First-principles data

Sn4IrRh3 (Pm, No. 6) by r2SCAN -> interband ε2 (3 eV) 9.4, interband ε2 (5 eV) 11
WAlSi (P3212) by r2SCAN -> interband ε2 (0.5 eV) 26, interband ε2 (0.75 eV) 11, interband ε2 (1 eV) 8.6, interband ε2 (1.25 eV) 11, interband ε2 (1.5 eV) 11, interband ε2 (2 eV) 15
Pt2MnTa (P4/mmm, No. 123) by r2SCAN -> interband ε2 (3 eV) 22, interband ε2 (5 eV) 9.5
ZnAu3Ag4 (Immm, No. 71) by r2SCAN -> interband ε2 (0.5 eV) 66, interband ε2 (0.75 eV) 28, interband ε2 (1 eV) 11, interband ε2 (1.25 eV) 6.2, interband ε2 (1.5 eV) 3.6, interband ε2 (2 eV) 1.8
Zn3AuSc2 (Fmmm, No. 69) by r2SCAN -> interband ε2 (3 eV) 8.2, interband ε2 (5 eV) 11
TiIrGe (Pnma) by r2SCAN -> interband ε2 (0.5 eV) 20, interband ε2 (0.75 eV) 18, interband ε2 (1 eV) 28, interband ε2 (1.25 eV) 30, interband ε2 (1.5 eV) 30, interband ε2 (2 eV) 23
Sn4In4Sr (P42/nmc, No. 137) by r2SCAN -> interband ε2 (3 eV) 12, interband ε2 (5 eV) 2.9
Ru5W2SiB2 (P4/mbm, No. 127) by r2SCAN -> interband ε2 (3 eV) 22, interband ε2 (5 eV) 16